Simulation summary

Y5AgSe8 (F-43m) / r2SCAN+rVV10 shifted to the HSE06 gap / long-wavelength index of refraction: 2.44 / electronic dielectric constant: 5.97 / index of refraction at 589 nm: 2.63 / absorption threshold for vertical transitions at α = 1 μm⁻¹: 2.68 eV / calculated energy difference ΔE (absorption onset minus band gap): 0.14 eV / absorption threshold for vertical transitions at α = 10 μm⁻¹: 3.48 eV
C7H5BrN2S (P-1) / r2SCAN+rVV10 shifted to the HSE06 gap / long-wavelength index of refraction: 1.81 / electronic dielectric constant: 3.29 / index of refraction at 589 nm: 1.86 / optical anisotropy Δn in the long-wavelength limit: 0.317 / Δn at 589 nm: 0.352 / Abbe number Vd: 27
LiNa3Se8Zr3 (#166) / r2SCAN shifted to the HSE06 gap / long-wavelength index of refraction: 2.84 / electronic dielectric constant: 8.06 / index of refraction at 589 nm: 3.22 / optical anisotropy Δn in the long-wavelength limit: 0.458 / Δn at 589 nm: 0.605 / absorption threshold for vertical transitions at α = 1 μm⁻¹: 1.27 eV
PdIrVO6 (P-31c) / r2SCAN shifted to the HSE06 gap / long-wavelength index of refraction: 5.37 / electronic dielectric constant: 28.9 / index of refraction at 589 nm: 2.44 / optical anisotropy Δn in the long-wavelength limit: 0.566 / Δn at 589 nm: 0.023 / absorption threshold for vertical transitions at α = 1 μm⁻¹: 0.83 eV
ScGa7N8 (Cm) / r2SCAN shifted to the HSE06 gap / long-wavelength index of refraction: 2.27 / electronic dielectric constant: 5.14 / index of refraction at 589 nm: 2.34 / optical anisotropy Δn in the long-wavelength limit: 0.018 / Δn at 589 nm: 0.021 / Abbe number Vd: 23
BiF7Rb2 (#15) / r2SCAN shifted to the HSE06 gap / long-wavelength index of refraction: 1.55 / electronic dielectric constant: 2.39 / index of refraction at 589 nm: 1.56 / optical anisotropy Δn in the long-wavelength limit: 0.040 / Δn at 589 nm: 0.041 / Abbe number Vd: 38
BK2LiO8P2 (#14) / r2SCAN shifted to the HSE06 gap / long-wavelength index of refraction: 1.54 / electronic dielectric constant: 2.38 / index of refraction at 589 nm: 1.55 / optical anisotropy Δn in the long-wavelength limit: 0.006 / Δn at 589 nm: 0.006 / Abbe number Vd: 89
Ga2I8Mn (#12) / r2SCAN+U+rVV10 shifted to the HSE06 gap / long-wavelength index of refraction: 2.12 / electronic dielectric constant: 4.50 / index of refraction at 589 nm: 2.22 / optical anisotropy Δn in the long-wavelength limit: 0.104 / Δn at 589 nm: 0.128 / Abbe number Vd: 13
ordered Cs0.5Li0.5PuSe2 (#63) / r2SCAN+rVV10 shifted to the HSE06 gap / long-wavelength index of refraction: 2.43 / electronic dielectric constant: 5.88 / index of refraction at 589 nm: 2.49 / optical anisotropy Δn in the long-wavelength limit: 0.130 / Δn at 589 nm: 0.089 / absorption threshold for vertical transitions at α = 1 μm⁻¹: 1.81 eV
Li2N2Ti (#164) / r2SCAN shifted to the HSE06 gap / long-wavelength index of refraction: 2.82 / electronic dielectric constant: 7.93 / index of refraction at 589 nm: 3.16 / optical anisotropy Δn in the long-wavelength limit: 0.431 / Δn at 589 nm: 0.650 / absorption threshold for vertical transitions at α = 1 μm⁻¹: 2.60 eV
H8IrLaNa2 (#164) / r2SCAN shifted to the HSE06 gap / long-wavelength index of refraction: 2.17 / electronic dielectric constant: 4.70 / index of refraction at 589 nm: 2.31 / optical anisotropy Δn in the long-wavelength limit: 0.099 / Δn at 589 nm: 0.060 / Abbe number Vd: 8.8
Bi2Cl9Cs2K (#150) / r2SCAN+rVV10 shifted to the HSE06 gap / long-wavelength index of refraction: 1.88 / electronic dielectric constant: 3.54 / index of refraction at 589 nm: 1.95 / optical anisotropy Δn in the long-wavelength limit: 0.001 / Δn at 589 nm: 0.000 / Abbe number Vd: 19
Na2AuF8 (C2/m) / r2SCAN shifted to the HSE06 gap / long-wavelength index of refraction: 1.64 / electronic dielectric constant: 2.69 / index of refraction at 589 nm: 1.68 / optical anisotropy Δn in the long-wavelength limit: 0.171 / Δn at 589 nm: 0.204 / Abbe number Vd: 21
InO8PaV2 (#82) / r2SCAN shifted to the HSE06 gap / long-wavelength index of refraction: 2.41 / electronic dielectric constant: 5.79 / index of refraction at 589 nm: 2.67 / optical anisotropy Δn in the long-wavelength limit: 0.079 / Δn at 589 nm: 0.069 / absorption threshold for vertical transitions at α = 1 μm⁻¹: 2.40 eV
Ag2CaO12P4 (#125) / r2SCAN shifted to the HSE06 gap / long-wavelength index of refraction: 1.67 / electronic dielectric constant: 2.79 / index of refraction at 589 nm: 1.69 / optical anisotropy Δn in the long-wavelength limit: 0.026 / Δn at 589 nm: 0.027 / Abbe number Vd: 68
S8TeTl2 (#2) / r2SCAN+rVV10 shifted to the HSE06 gap / long-wavelength index of refraction: 2.71 / electronic dielectric constant: 7.35 / index of refraction at 589 nm: 3.23 / optical anisotropy Δn in the long-wavelength limit: 0.676 / Δn at 589 nm: 0.952 / absorption threshold for vertical transitions at α = 1 μm⁻¹: 2.04 eV